{"formula": "Ni2GaGe4", "sg": "P4/mbm", "xc": "PBE", "unit-cell volume [Å³]": 221.1, "number of formula units Z": 2, "volume per atom [Å³]": 15.79}
{"formula": "La4O5", "sg": "P-3m1, trigonal", "xc": "r2SCAN", "unit-cell volume [Å³]": 990.4, "number of formula units Z": 6, "volume per atom [Å³]": 18.34}
{"formula": "Ba2Cu3VS6", "sg": "C2/c", "xc": "HSE06", "unit-cell volume [Å³]": 1068, "number of formula units Z": 4}
{"formula": "Sb3GaAlN5", "sg": "R3m, rhombohedral", "xc": "r2SCAN", "unit-cell volume (hexagonal axes) [Å³]": 448.8, "number of atoms in the cell": 30}
{"formula": "ScAgSn2", "sg": "P4/mmm, tetragonal", "xc": "r2SCAN", "unit-cell volume (Z = 1) [Å³]": 86.36}
{"formula": "Co4PtAl5", "sg": "P4/mmm", "xc": "r2SCAN", "unit-cell volume [Å³]": 118.9, "number of atoms in the cell": 10}
{"formula": "GeHfO3", "sg": "R3m, rhombohedral", "xc": "PBEsol", "unit-cell volume (hexagonal axes) [Å³]": 207.2, "number of formula units Z": 3, "volume per atom [Å³]": 13.81}
{"formula": "Dy2Se3", "sg": "Pnma, orthorhombic", "xc": "r2SCAN", "unit-cell volume [Å³]": 489.0, "number of atoms in the cell": 20, "volume per atom [Å³]": 24.45}
{"formula": "Y4Os3Ga5", "sg": "P-1, triclinic", "xc": "r2SCAN", "unit-cell volume (Z = 1) [Å³]": 219.6}
{"formula": "Zr2S", "sg": "P63/mmc", "xc": "PET-OMAD-S (machine-learned potential)", "unit-cell volume [Å³]": 118.2, "number of atoms in the cell": 6}
{"formula": "Cs2Cu2Cd2Se3S", "sg": "Cm, monoclinic", "xc": "HSE06", "unit-cell volume [Å³]": 604.7, "number of formula units Z": 2, "volume per atom [Å³]": 30.24}
{"formula": "YTaGa", "sg": "P4/nmm, tetragonal", "xc": "r2SCAN", "unit-cell volume [Å³]": 130.7, "number of formula units Z": 2}
{"formula": "Cu2Sb", "sg": "P4/nmm", "xc": "HSE06", "unit-cell volume [Å³]": 98.70, "number of atoms in the cell": 6, "volume per atom [Å³]": 16.45}
{"formula": "Na3Sr2TcO6", "sg": "C2/m, monoclinic", "xc": "r2SCAN", "unit-cell volume [Å³]": 335.3, "number of atoms in the cell": 24}
{"formula": "Sc2Ti3N4", "sg": "P-3m1, trigonal", "xc": "PET-OMAD-S (machine-learned potential)", "unit-cell volume (9 atoms) [Å³]": 98.81, "volume per atom [Å³]": 10.98}
{"formula": "Ga3Al2Bi5", "sg": "I-4m2, tetragonal", "xc": "vdW-DF2", "unit-cell volume [Å³]": 734.1, "number of formula units Z": 2}
{"formula": "BaSrY2O5", "sg": "P1, triclinic", "xc": "SevenNet-l3i5+D3(BJ) (machine-learned potential)", "unit-cell volume (9 atoms) [Å³]": 152.3}
{"formula": "Pb4SSeTe2", "sg": "P3m1, trigonal", "xc": "SevenNet-l3i5 (machine-learned potential)", "unit-cell volume [Å³]": 319.2, "number of formula units Z": 1, "volume per atom [Å³]": 39.90}
{"formula": "AgZnGaS3", "sg": "Cm", "xc": "r2SCAN", "unit-cell volume (Z = 2) [Å³]": 250.4}
{"formula": "Cs2ThBr6", "sg": "P-3m1, trigonal", "xc": "r2SCAN", "unit-cell volume (Z = 1) [Å³]": 356.7}
{"formula": "CeHg", "sg": "Pm-3m, cubic", "xc": "PET-OMat-S (machine-learned potential)", "unit-cell volume [Å³]": 60.55, "number of formula units Z": 1, "volume per atom [Å³]": 30.27}
{"formula": "ThCrSi", "sg": "P4/nmm, tetragonal", "xc": "PBE", "unit-cell volume (6 atoms) [Å³]": 121.6}
{"formula": "Ni2Ge3", "sg": "P-3m1, trigonal", "xc": "PET-OMat-S (machine-learned potential)", "unit-cell volume (Z = 1) [Å³]": 74.98}
{"formula": "ScAu2NiB", "sg": "P4/mmm, tetragonal", "xc": "HSE06", "unit-cell volume (Z = 1) [Å³]": 75.36}